DFT results

1. Hf₃TiO₈ (P-4m2, no. 115): PET-OMat-S (machine-learned potential) unit cell volume 131.9 Å³, number of formula units Z 1
2. ZrNiCu (I4mm): DFT-r2SCAN unit cell volume (Z = 2) 88.55 Å³